Simulation summary

* Cu2WO4 in P-1: r2SCAN shifted to the HSE06 gap calculated excess of the optical onset over the energy gap 0.05 eV, energy at which direct absorption first reaches 10 per micrometre 2.87 eV, direct absorption coefficient at 589 nm 0.00 per μm, photovoltaic efficiency limit of a 0.5 μm film from direct optical transitions 14.4 %
* Ti2Ge in Pnma: r2SCAN max. atomic-sphere spin moment ms 0.47 μB, energy by which the best altermagnetic configuration is favored over the best non-altermagnetic one -3.2 meV per magnetic atom
* ordered RhIn0.5Ga0.5 in P4/mmm: r2SCAN elastic constant C11 308 GPa, elastic constant C12 103 GPa, elastic constant C13 157 GPa, elastic constant C33 242 GPa, elastic constant C44 84.8 GPa, elastic constant C66 72.5 GPa
* Sr2AgAu3Sb4 in P-4m2: r2SCAN+rVV10 Sr-site Vzz 1.50 ×10²¹ V/m², EFG asymmetry (Sr) 0.11, Sr NQCC (absolute value) 11.1 MHz, highest nuclear quadrupole resonance frequency of strontium 1.85 MHz, Ag-site Vzz -3.22 ×10²¹ V/m², EFG asymmetry (Ag) 0.00
* NbNiSi in Pnma: r2SCAN bulk elastic modulus 222 GPa
* AgLaO2 in R-3m, p-type transport: HSE06 + spin-orbit coupling thermoelectric power at 300 K and a carrier density of 1e+18 cm⁻³ 776 μV K⁻¹, thermoelectric power at 300 K and a carrier density of 1e+20 cm⁻³ 379 μV K⁻¹, thermoelectric power at 300 K and a carrier density of 1e+21 cm⁻³ 183 μV K⁻¹
* AuP in Imma, NM calculation: r2SCAN+rVV10 ρ 9.07 g cm⁻³, cohesive energy of the solid 3.78 eV per atom
* SiO2 in P6322, electrons: r2SCAN + spin-orbit coupling thermoelectric power at 300 K and a carrier density of 1e+18 cm⁻³ -421 μV K⁻¹, thermoelectric power at 300 K and a carrier density of 1e+19 cm⁻³ -229 μV K⁻¹, thermoelectric power at 300 K and a carrier density of 1e+20 cm⁻³ -77 μV K⁻¹
* Pm-3m HoMg(110) on Pnma YScO3(100): r2SCAN+rVV10 (remark: this method failed a lab check: work of separation) work of interfacial separation 2.12 J/m²
* RhIn2S4 in Imma: r2SCAN elastic constant C44 40.3 GPa, elastic constant C55 29.3 GPa, elastic constant C66 15.4 GPa
* PtLa4O8 in Cmmm, pressure: 3 GPa: HSE06+BSE (remark: doubtful) Eb (lowest direct exciton) 1.188 eV
* AgYBaTe2Se in Cmcm: r2SCAN+rVV10 lattice vibrational free energy at 50 K 18 meV/atom, lattice vibrational free energy at 100 K 11 meV/atom, lattice vibrational free energy at 200 K -18 meV/atom, lattice vibrational free energy at 298 K -59 meV/atom, lattice vibrational free energy at 600 K -229 meV/atom, lattice vibrational free energy at 1000 K -514 meV/atom
* HfAg2Te3 in C2/m: r2SCAN+rVV10 Pugh's ductility index (B/G) 2.20, vl 2.93 km s⁻¹, transverse acoustic velocity 1.56 km s⁻¹, average elastic wave velocity vm 1.74 km s⁻¹, Debye temp. 172 K, glass limit of κ_lat 0.37 W/m-K
* Cu4Pt7Fe in C2/m: r2SCAN net magnetization 0.40 Bohr magnetons per atom
* Al8Cr5 in R3m: r2SCAN Cr 3d orbital occupancy per atom 5.2, centroid of the occupied Cr 3d PDOS (EF = 0) -2.25 eV, Al 3p orbital occupancy per atom 2.2, centroid of the occupied Al 3p PDOS (EF = 0) -4.02 eV
* GaPt8 in I4/mmm: PBEsol elastic constant C33 331.2 GPa, elastic constant C44 90.34 GPa, VRH Poisson's ratio 0.380, speed of sound (longitudinal, polycrystalline) 4.255 km s⁻¹, vt (polycrystal) 1.872 km s⁻¹, Debye temperature from elastic wave velocities 255.8 K